Within r2SCAN, CaBi2Ta2O9 (space group No. 36) is found to have a frequency of the most intense IR-active phonon of 217 cm-1, an intensity of the strongest infrared line of 2596 km/mol, a sum of IR intensities of 20468 km/mol and a highest infrared-active longitudinal optical mode frequency of 900 cm-1.
K3B6O10Br (space group No. 160) was studied in r2SCAN, where its frequency of the most intense IR-active phonon equals 1324 cm-1, its intensity of the strongest infrared line equals 4290 km/mol, its sum of IR intensities equals 15982 km/mol and its highest infrared-active longitudinal optical mode frequency equals 1436 cm-1.
Within r2SCAN, In2AlN3 (space group No. 36) is found to have a frequency of the most intense IR-active phonon of 482 cm-1, an intensity of the strongest infrared line of 1196 km/mol, a sum of IR intensities of 5963 km/mol and a highest infrared-active longitudinal optical mode frequency of 753 cm-1.
Within r2SCAN, MoO3 (space group No. 161) is found to have a frequency of the most intense IR-active phonon of 690 cm-1, an intensity of the strongest infrared line of 4656 km/mol, a sum of IR intensities of 7472 km/mol and a highest infrared-active longitudinal optical mode frequency of 966 cm-1.